Calculations on chalcopyrite CuInSe2 with PBEsol yield a unit cell volume (Z = 4) of 386.2 Å³ and a volume per atom of 24.14 Å³.
With PET-MAD-S 1.6 (machine-learned potential), we obtain for ordered HgS0.25Se0.75 (space group No. 156) a volume of the unit cell (8 atoms) of 231.0 Å³.
Calculations on Rb3SbSeTe3 (space group No. 160) with HSE06 yield a conventional cell volume (hexagonal axes) of 1035 Å³ and a number of atoms in the cell of 24.
With vdW-DF, we obtain for PbZrO3 (space group No. 38) a unit cell volume (10 atoms) of 154.6 Å³.
With r2SCAN+U, we obtain for KCeIn2Br6 (space group No. 146) a conventional cell volume (hexagonal axes) of 1192 Å³ and a number of formula units Z of 3.
Calculations on PdCuGa2 (space group No. 225) with rSCAN yield a cell volume of 223.0 Å³, a number of formula units Z of 4 and a volume per atom of 13.94 Å³.
With N12, we obtain for RbAu3Si (space group No. 160) a volume of the unit cell (hexagonal axes, Z = 3) of 345.2 Å³.
Calculations on ZnSnBr4 (space group No. 15) with r2SCAN+rVV10 yield a conventional cell volume of 760.3 Å³ and a number of formula units Z of 4.
Calculations on Na3LuBr6 (space group No. 146) with PBEsol yield a unit cell volume (hexagonal axes, 30 atoms) of 895.7 Å³.
With HSE06, we obtain for La2AgAuIn4 (space group No. 38) a unit-cell volume of 398.3 Å³ and a number of formula units Z of 2.
Calculations on LiB6C (space group No. 38) with r²SCAN yield a volume of the unit cell of 237.8 Å³, a number of atoms in the cell of 32 and a volume per atom of 7.430 Å³.
Calculations on Sn2SiGe2 (space group No. 160) with PET-OMat-S (machine-learned potential) yield a unit-cell volume (hexagonal axes) of 838.7 Å³ and a number of formula units Z of 6.
With r²SCAN, we obtain for Co2FeSi (space group P4/mmm) a volume of the conventional unit cell of 44.00 Å³ and a number of formula units Z of 1.
With r²SCAN, we obtain for Mg2CdO3 (space group No. 71) a volume of the conventional unit cell of 128.6 Å³ and a number of formula units Z of 2.
With HISS, we obtain for NbCrC2 (space group No. 123) a unit-cell volume of 41.09 Å³, a number of atoms in the cell of 4 and a volume per atom of 10.27 Å³.
Calculations on InAlNSb (space group No. 11) with PET-OMat-S (machine-learned potential) yield a conventional cell volume (Z = 2) of 161.7 Å³ and a volume per atom of 20.22 Å³.
Calculations on CsNa5Te3 (space group No. 63) with r2SCAN+rVV10 yield a volume of the unit cell of 1201 Å³ and a number of formula units Z of 4.
With r2SCAN+D3(BJ), we obtain for GdAuSTe (space group No. 166) a cell volume (hexagonal axes) of 640.9 Å³, a number of formula units Z of 6 and a volume per atom of 26.70 Å³.
Calculations on Mn5PdS8 (space group F-43m) with r²SCAN yield a volume of the unit cell (56 atoms) of 1021 Å³.
With AM05, we obtain for RbCuC2 (space group No. 131) a volume of the conventional unit cell (8 atoms) of 203.6 Å³.
With r²SCAN, we obtain for Mg3AuN (space group No. 221) a unit-cell volume (5 atoms) of 75.62 Å³ and a volume per atom of 15.12 Å³.
With HSEsol, we obtain for Cs15NaPd8I16Cl32 (space group No. 5) a conventional cell volume of 4704 Å³ and a number of formula units Z of 2.
Calculations on LiIn (space group R-3m) with PBEsol yield a cell volume V (hexagonal axes) of 124.1 Å³, a number of formula units Z of 3 and a volume per atom of 20.68 Å³.
Calculations on Y6AgZn3 (space group No. 11) with r²SCAN yield a volume of the conventional unit cell of 503.4 Å³, a number of atoms in the cell of 20 and a volume per atom of 25.17 Å³.